Formula, Space group, System, Functional, Remark, Result
Cd2SeS, P3m1, 3 + 3 superlattice, PBEsol, -, GH 15.92 GPa; VRH Young's modulus 43.65 GPa; Poisson's ratio (Hill) 0.371; longitudinal wave velocity of the polycrystalline aggregate 3.841 km s⁻¹; transverse sound velocity vt of the polycrystalline aggregate 1.739 km s⁻¹; θD from elastic constants 195.8 K
tetragonal Al3P2As, "I-4m2, no. 119", -, GFN1-xTB (tight binding), -, GH 34.81 GPa; VRH Young's modulus 89.41 GPa; elastic stiffness c11 123.9 GPa; elastic stiffness c12 29.94 GPa; elastic stiffness c13 53.87 GPa; elastic stiffness c33 98.92 GPa
tetragonal Pt4GaSn, "P4/mmm, no. 123", -, MACE-MPA-0 (machine-learned potential), -, GH 35.69 GPa; VRH Young's modulus 99.20 GPa; elastic stiffness c11 187.3 GPa; elastic stiffness c12 165.7 GPa; elastic stiffness c13 121.1 GPa; elastic stiffness c33 174.4 GPa
monoclinic AlGa2BSb3As, "Pm, no. 6", -, PBEsol, -, GH 37.16 GPa; VRH Young's modulus 93.21 GPa; ω_max(Γ) of the simulation cell 553.7 cm-1; formation energy referenced to the Pm phases of AlB3Sb3As and AlGa3Sb3As 28.07 meV per atom; Poisson's ratio (Hill) 0.254; empirical-model Hv 5.611 GPa
Na4Ba2SrCaBi4, C2/m, -, PBEsol, -, GH 18.41 GPa; VRH Young's modulus 44.95 GPa; Poisson's ratio (Hill) 0.221; longitudinal wave velocity of the polycrystalline aggregate 3.033 km s⁻¹; transverse sound velocity vt of the polycrystalline aggregate 1.815 km s⁻¹; θD from elastic constants 186.5 K
cubic Ba2TiPtO6, "Fm-3m, no. 225", -, PET-OMat-S (machine-learned potential), -, GH 83.65 GPa; VRH Young's modulus 213.2 GPa; elastic stiffness c11 257.9 GPa; elastic stiffness c12 107.2 GPa; elastic stiffness c44 89.68 GPa; Poisson's ratio (Hill) 0.274
hexagonal BaFe2Si, "P63/mmc, no. 194", -, r²SCAN, doubtful, GH 30.55 GPa; VRH Young's modulus 78.74 GPa; elastic stiffness c11 169.0 GPa; elastic stiffness c12 54.69 GPa; elastic stiffness c13 13.84 GPa; elastic stiffness c33 93.78 GPa
Cs2CuAuC4, P4/mmm, -, r²SCAN, -, GH 13.71 GPa; VRH Young's modulus 35.79 GPa; elastic stiffness c11 23.95 GPa; elastic stiffness c12 15.29 GPa; elastic stiffness c13 0.29 GPa